First-principles data

[r²SCAN] Ba2LaAg5S6 (space group C2/m): pressure coefficient of the band gap dE_g/dP = -39.8 meV/GPa, calculated derivative of the band gap with respect to ln V = 2.13 eV, bulk modulus B = 53.4 GPa